First-principles data

HSE06 predicts that Te on the Si site in Ag₂CdSiTe₄ (I4̄2m) has a transition level ε(+1/0) measured from the VBM of 0.15 eV, a transition level ε(+1/0) measured down from the CBM of 0.96 eV, a transition level ε(0/−1) measured from the VBM of 1.11 eV and a transition level ε(0/−1) measured down from the CBM of 0.00 eV.
r2SCAN+rVV10 with HSE06 band edges predicts that S on the In site in BiIn₃S₄ (Cc) (Wyckoff site 4a, x = 0.03, y = 0.39, z = 0.78) (remark: further charges may be stable) has a transition level ε(+3/+1) measured from the VBM of 0.41 eV and a transition level ε(+3/+1) measured down from the CBM of 0.80 eV.
r2SCAN with HSE06 band edges gives Li on Ga's site in wurtzite GaN (P63mc) (remark: further charges may be stable) a transition level ε(−1/−2) measured from the VBM of 1.32 eV and a transition level ε(−1/−2) measured down from the CBM of 1.88 eV.
HSE06 gives a C atom occupying a N lattice site in K₃P₆N₁₁ (P4₁32) (Wyck. 8c, x/a = 0.2, y/b = 0.2, z/c = 0.2) a transition level ε(+1/0) measured from the VBM of 0.29 eV, a transition level ε(+1/0) measured down from the CBM of 5.10 eV, a transition level ε(0/−1) measured from the VBM of 1.86 eV and a transition level ε(0/−1) measured down from the CBM of 3.54 eV.